DFT results

| compound | space group | functional | remark | result |
|---|---|---|---|---|
| ZrVSi | P-62m, hexagonal | SevenNet-l3i5 (machine-learned potential) | doubtful: it relaxed to a cell whose proportions differ from the given one's by over 8% | unit cell volume 148.9 Å³; number of formula units Z 3 |
| La4GaTe3 | P2/c, monoclinic | r2SCAN+rVV10 | - | volume of the unit cell (Z = 2) 536.0 Å³ |
| ZrTaGa | Fmmm | r2SCAN | - | conventional cell volume 438.5 Å³; number of atoms in the cell 24; volume per atom 18.27 Å³ |
| BiLaO3 | R3c | PET-OMat-S (machine-learned potential) | - | unit-cell volume (hexagonal axes) 525.3 Å³; number of atoms in the cell 30 |
| AgS2TaO7 | Cmcm, orthorhombic | r2SCAN+D3(BJ) | - | unit cell volume (44 atoms) 595.8 Å³ |
| ZnGa2GeN4 | Pm, monoclinic | PET-MAD-S 1.6 (machine-learned potential) | - | unit cell volume 91.22 Å³; number of formula units Z 1 |
| Pt2CuIn | Fm-3m, cubic | r2SCAN+D3(BJ)-ATM | - | conventional cell volume (Z = 4) 246.2 Å³ |
| CdZnTe2 | P3m1, trigonal | PET-OMat-S+D3(BJ) (machine-learned potential) | - | unit cell volume 376.4 Å³; number of formula units Z 3 |
| Hg6Cd2SeS3Te4 | Pm, monoclinic | r2SCAN | - | cell volume V 496.1 Å³; number of formula units Z 1 |
| LiAgO2 | C2/m, monoclinic | r2SCAN+rVV10 | - | unit cell volume 84.80 Å³; number of formula units Z 2 |
| RhIrAl2 | Fm-3m, cubic | PBE | - | unit cell volume (16 atoms) 218.1 Å³ |
| PtCuAl | Ima2, orthorhombic | PBE | - | conventional cell volume (12 atoms) 170.2 Å³ |
| Rb2U3Se8 | C2/m, monoclinic | r2SCAN+rVV10 | - | unit cell volume 928.7 Å³; number of atoms in the cell 26; volume per atom 35.72 Å³ |
| LaPtGe | I41md, tetragonal | r2SCAN | - | volume of the conventional unit cell (Z = 4) 276.7 Å³ |
| ScSiIO6 | P312, trigonal | MACE-MPA-0 (machine-learned potential) | - | volume of the unit cell 97.11 Å³; number of atoms in the cell 9; volume per atom 10.79 Å³ |
| Cd2Rh2Ge | C2/m | N12 | - | unit cell volume (Z = 2) 173.5 Å³; volume per atom 17.35 Å³ |